Calculated properties

ordered In0.5Ga0.5S (space group R3m, No. 160) (+1% [0001] uniaxial strain, lateral dimensions fixed) was studied in SCAN+rVV10, where its calculated smallest direct gap equals 1.475 eV.